First-principles data

Within spin-polarised G0W0 from r2SCAN (with r2SCAN+U's spin-orbit coupling added), Mg2AlCr3S8 in R-3m (start: r²SCAN) is found to have a band gap by G0W0 from r2SCAN with spin-orbit coupling of 2.89 eV, a splitting of the conduction edge between the spins by G0W0 from r2SCAN with spin-orbit coupling of 0.00 eV and a margin from the conduction edge up to the lowest empty d level by G0W0 from r2SCAN with spin-orbit coupling of 0.00 eV.